RbNiRhCl6 (P312); r²SCAN+U+rVV10; Bader partial charge averaged over Rb sites: 0.89 e; Bader partial charge averaged over Ni sites: 1.17 e; Bader partial charge averaged over Rh sites: 1.03 e; Bader partial charge averaged over Cl sites: -0.52 e
TiBiSb (Fmmm, #69); r²SCAN; Bader partial charge averaged over Ti sites: 1.08 e; Bader partial charge averaged over Bi sites: -0.42 e; Bader partial charge averaged over Sb sites: -0.66 e
TlHgInI2 (P21/m, #11); r²SCAN+rVV10; Bader partial charge averaged over Tl sites: 0.53 e; Bader partial charge averaged over Hg sites: -0.05 e; Bader partial charge averaged over In sites: 0.65 e; Bader partial charge averaged over I sites: -0.57 e
CaCuCrSe3 (P21/m); r²SCAN; Bader partial charge averaged over Ca sites: 1.50 e; Bader partial charge averaged over Cu sites: 0.27 e; Bader partial charge averaged over Cr sites: 1.28 e; Bader partial charge averaged over Se sites: -1.02 e